Simulation summary

As3Te4 (space group R-3m) / LDA / total spin moment 0.00 μB per formula unit